TiNbFe₂ [P4/mmm, No. 123]; r2SCAN; imaginary dielectric function ε2 (interband only) at 3 eV 22; imaginary dielectric function ε2 (interband only) at 5 eV 12
LiDy₂TaO₆ [P2₁/c, No. 14], gap: G0W0; G0W0 from r²SCAN (remark: 4f levels left out); computed smallest direct gap from G₀W₀, neglecting the electron–hole interaction 6.53 eV
Mg₂Ni₂In₃ [C2/m, No. 12]; r2SCAN; Ni 3d partial density of states at the Fermi level per eV per Ni atom 0.32; In 5s partial density of states at the Fermi level per eV per In atom 0.039; In 5p partial density of states at the Fermi level per eV per In atom 0.29
C_Si at the Pt₂Si(001)/Si(001) interface, sheet concentration of 1.69×10¹⁴ atoms/cm²; r2SCAN (remark: another sort of site lies lower; the contact is strongly strained; a lone dopant may differ; an idealized interface; this method failed its lab check); energy of the substitutional solute deep inside the Si region, relative to the primary interface site 0.35 eV; ΔE (substituting for Si in Si atomic layer 7, with respect to the main interfacial site) 0.23 eV; substitutional impurity energy in the third atomic plane of silicon, referenced to the principal interface site 0.00 eV; substitutional impurity energy in the second atomic plane of silicon, referenced to the principal interface site 0.37 eV; total energy with the impurity replacing Si in the first atomic layer of Si minus that with it at the main interface site 0.35 eV; energy difference ΔE (Pt site in the bulk-like region of Pt₂Si minus main interfacial site) 2.66 eV
La₃P₂S [Immm, No. 71]; r²SCAN+rVV10; imaginary dielectric function ε2 (interband only) at 0.5 eV 1.2; imaginary dielectric function ε2 (interband only) at 0.75 eV 0.35; imaginary dielectric function ε2 (interband only) at 1 eV 0.17; imaginary dielectric function ε2 (interband only) at 1.25 eV 0.12; imaginary dielectric function ε2 (interband only) at 1.5 eV 0.10; imaginary dielectric function ε2 (interband only) at 2 eV 3.6
La3Al4Sn2 [C2/m]; r2SCAN; volume per atom 26.5 Å³ per atom
Ca3P2 [P-3m1]; optB86b-vdW; computed direct gap Eg,dir 1.720 eV
zinc blende GaAs [F4̄3m, No. 216], vacancy-H pair (V_Ga–Hᵢ); HSE06 (remark: v_Ga–H_i can rearrange into a lower defect; v_Ga can rearrange into a lower defect); E_bind for (V_Ga–Hᵢ)⁰ formed from V_Ga⁻ + Hᵢ⁺ (energy released on pairing) 1.71 eV; E_bind for (V_Ga–Hᵢ)⁻ formed from V_Ga²⁻ + Hᵢ⁺ (energy released on pairing) 1.95 eV; E_bind for (V_Ga–Hᵢ)²⁻ formed from V_Ga³⁻ + Hᵢ⁺ (energy released on pairing) 2.22 eV